Task: estimate the r2SCAN+rVV10 result for CaTiN2 (P63/mmc).
Answer: unit cell volume 91.12 Å³ and number of atoms in the cell 8

Task: estimate the GGA-PBEsol result for MgCdS2 (P3m1, trigonal).
Answer: cell volume V 94.69 Å³ and number of formula units Z 1

Task: estimate the r²SCAN result for RuRh2Ga3 (P4/mmm, tetragonal).
Answer: conventional cell volume (Z = 1) 80.91 Å³

Q: What does PET-OMat-S+D3(BJ) (machine-learned potential) give for WN2 (P-6m2, hexagonal)?
A: The volume of the unit cell (3 atoms) is 28.66 Å³ and the volume per atom is 9.553 Å³.